Task: estimate the r²SCAN shifted to the HSE06 gap result for CrS₆Sc₃ in R3̄.
Answer: calculated E_onset − Eg 0.32 eV, E_onset (direct absorption, α = 10/μm) 2.23 eV, α at 589 nm (direct transitions only) 6.6 per μm and photovoltaic efficiency limit of a 0.5 μm film from direct optical transitions 18.7 %

Q: What does r²SCAN+U shifted to the HSE06 gap give for Ag₂F₈NiTl in P2/m?
A: The calculated E_onset − Eg is 0.00 eV and the photovoltaic efficiency limit of a 0.5 μm film from direct optical transitions is 14.0 %.

Task: estimate the r²SCAN shifted to the HSE06 gap result for BiK₃O₉Pu₂ in Cm.
Answer: calculated E_onset − Eg 0.18 eV, E_onset (direct absorption, α = 10/μm) 2.27 eV, α at 589 nm (direct transitions only) 0.00 per μm and photovoltaic efficiency limit of a 0.5 μm film from direct optical transitions 16.9 %

Q: What does r²SCAN+U+rVV10 shifted to the HSE06 gap give for FeO₆Se₂Tl₂ in C2/m?
A: The calculated E_onset − Eg is 1.23 eV, the E_onset (direct absorption, α = 10/μm) is 3.67 eV, the α at 589 nm (direct transitions only) is 0.070 per μm and the photovoltaic efficiency limit of a 0.5 μm film from direct optical transitions is 4.4 %.

Q: What does r²SCAN+rVV10 shifted to the HSE06 gap give for FrLa2CuS4 in Cmcm?
A: The calculated E_onset − Eg is 1.26 eV, the E_onset (direct absorption, α = 10/μm) is 3.45 eV, the α at 589 nm (direct transitions only) is 0.40 per μm and the photovoltaic efficiency limit of a 0.5 μm film from direct optical transitions is 8.1 %.

Q: What does r²SCAN+rVV10 shifted to the HSE06 gap give for CsAuSnS3 in C2/m?
A: The calculated E_onset − Eg is 0.16 eV, the E_onset (direct absorption, α = 10/μm) is 3.29 eV, the α at 589 nm (direct transitions only) is 0.00 per μm and the photovoltaic efficiency limit of a 0.5 μm film from direct optical transitions is 8.4 %.

Task: estimate the r²SCAN+rVV10 shifted to the HSE06 gap result for AgSbSe in Pnma.
Answer: calculated E_onset − Eg 0.16 eV, E_onset (direct absorption, α = 10/μm) 1.19 eV, α at 589 nm (direct transitions only) 21 per μm and photovoltaic efficiency limit of a 0.5 μm film from direct optical transitions 17.8 %

Q: What does r²SCAN shifted to the HSE06 gap give for Li3LaCe2S6 in C2/m?
A: The calculated E_onset − Eg is 0.07 eV, the E_onset (direct absorption, α = 10/μm) is 5.11 eV, the α at 589 nm (direct transitions only) is 0.00 per μm and the photovoltaic efficiency limit of a 0.5 μm film from direct optical transitions is 7.2 %.

Q: What does r²SCAN shifted to the HSE06 gap give for Ba₁₂Ca₃O₃₆Ru₈Sr in P3̄m1?
A: The calculated E_onset − Eg is 0.10 eV, the E_onset (direct absorption, α = 10/μm) is 2.99 eV, the α at 589 nm (direct transitions only) is 0.00 per μm and the photovoltaic efficiency limit of a 0.5 μm film from direct optical transitions is 7.3 %.

Q: What does r²SCAN+rVV10 shifted to the HSE06 gap give for Ca₂Po₃Sr in Immm?
A: The calculated E_onset − Eg is 0.36 eV, the E_onset (direct absorption, α = 10/μm) is 2.91 eV, the α at 589 nm (direct transitions only) is 0.00 per μm and the photovoltaic efficiency limit of a 0.5 μm film from direct optical transitions is 10.8 %.

Q: What does r²SCAN+rVV10 shifted to the HSE06 gap give for Ba₂Li₂PSb in P6̄m2?
A: The calculated E_onset − Eg is 0.26 eV, the E_onset (direct absorption, α = 10/μm) is 2.09 eV, the α at 589 nm (direct transitions only) is 11 per μm and the photovoltaic efficiency limit of a 0.5 μm film from direct optical transitions is 24.2 %.

Q: What does r²SCAN+rVV10 shifted to the HSE06 gap give for S₂Se₄W₃ in P6̄m2?
A: The calculated E_onset − Eg is 0.83 eV, the E_onset (direct absorption, α = 10/μm) is 2.21 eV, the α at 589 nm (direct transitions only) is 4.1 per μm and the photovoltaic efficiency limit of a 0.5 μm film from direct optical transitions is 12.7 %.